DFT results

Compound, Space group, Functional, Result
Mg2Au6Sn, C2/m, r²SCAN, states at the Fermi level per eV per atom of its element (Au 5d) 0.064; states at the Fermi level per eV per atom of its element (Sn 5s) 0.083; states at the Fermi level per eV per atom of its element (Sn 5p) 0.48
Sc2Rh5AgB2, "P4/mbm, no. 127", r²SCAN, states at the Fermi level per eV per atom of its element (Sc 3d) 0.37; states at the Fermi level per eV per atom of its element (Rh 4d) 0.53; states at the Fermi level per eV per atom of its element (Ag 4d) 0.13; states at the Fermi level per eV per atom of its element (B 2p) 0.24
Y5Sc4Ga4, I4/m, r²SCAN, states at the Fermi level per eV per atom of its element (Y 4d) 0.77; states at the Fermi level per eV per atom of its element (Sc 3d) 0.90; states at the Fermi level per eV per atom of its element (Ga 4s) 0.011; states at the Fermi level per eV per atom of its element (Ga 4p) 0.28
Sc3Ni2Al, "Fd-3m, no. 227", r²SCAN, states at the Fermi level per eV per atom of its element (Sc 3d) 0.67; states at the Fermi level per eV per atom of its element (Ni 3d) 0.26; states at the Fermi level per eV per atom of its element (Al 3p) 0.73
Nb14WPd, "Cmmm, no. 65", r²SCAN, states at the Fermi level per eV per atom of its element (Nb 4d) 0.87; states at the Fermi level per eV per atom of its element (W 5d) 0.48; states at the Fermi level per eV per atom of its element (Pd 4d) 0.25
Ca2RhIr2, "Immm, no. 71", r²SCAN, states at the Fermi level per eV per atom of its element (Ca 3d) 0.10; states at the Fermi level per eV per atom of its element (Rh 4d) 0.47; states at the Fermi level per eV per atom of its element (Ir 5d) 0.48
Y2AuZn, Pm, r²SCAN, states at the Fermi level per eV per atom of its element (Y 4d) 0.91; states at the Fermi level per eV per atom of its element (Au 5d) 0.060; states at the Fermi level per eV per atom of its element (Zn 3d) 0.010
Cs3PdAu2Br9, P-3m1, r2SCAN+rVV10, states at the Fermi level per eV per atom of its element (Pd 4d) 0.53; states at the Fermi level per eV per atom of its element (Au 5d) 0.35; states at the Fermi level per eV per atom of its element (Br 4p) 0.20
SrPdCu, P-6m2, r²SCAN, states at the Fermi level per eV per atom of its element (Sr 4d) 0.31; states at the Fermi level per eV per atom of its element (Pd 4d) 0.17; states at the Fermi level per eV per atom of its element (Cu 3d) 0.12
AgBi2RuO8, "Cmmm, no. 65", r²SCAN, states at the Fermi level per eV per atom of its element (Ag 4d) 0.26; states at the Fermi level per eV per atom of its element (Bi 6s) 0.11; states at the Fermi level per eV per atom of its element (Bi 6p) 0.014; states at the Fermi level per eV per atom of its element (Ru 4d) 0.25; states at the Fermi level per eV per atom of its element (O 2p) 0.12
SmRh2Si2, I4/mmm, r²SCAN, states at the Fermi level per eV per atom of its element (Sm 5d) 0.73; states at the Fermi level per eV per atom of its element (Rh 4d) 0.41; states at the Fermi level per eV per atom of its element (Si 3p) 0.26
Sc3Rh4Ga, "R-3m, no. 166", r²SCAN, states at the Fermi level per eV per atom of its element (Sc 3d) 0.17; states at the Fermi level per eV per atom of its element (Rh 4d) 0.081; states at the Fermi level per eV per atom of its element (Ga 4s) 0.012; states at the Fermi level per eV per atom of its element (Ga 4p) 0.24
Zr6RuIr5, "P2/m, no. 10", r²SCAN, states at the Fermi level per eV per atom of its element (Zr 4d) 0.61; states at the Fermi level per eV per atom of its element (Ru 4d) 0.51; states at the Fermi level per eV per atom of its element (Ir 5d) 0.44
VBeH, Cmcm, r²SCAN, states at the Fermi level per eV per atom of its element (V 3d) 0.30; states at the Fermi level per eV per atom of its element (H 1s) 0.001
Gd2VZnAs2O2, "P-4m2, no. 115", r²SCAN, states at the Fermi level per eV per atom of its element (O 2p) 0.034
Pr4As3, "I-43d, no. 220", r2SCAN+rVV10, states at the Fermi level per eV per atom of its element (Pr 5d) 1.43; states at the Fermi level per eV per atom of its element (As 4s) 0.010; states at the Fermi level per eV per atom of its element (As 4p) 0.19